orthorhombic NaSn$_{2}$I$_{3}$Br$_{2}$ (Cmcm, orthorhombic) by DD-RSH-CAM with spin-orbit coupling → computed excess of the least direct gap over the band gap by DD-RSH-CAM 0.00 eV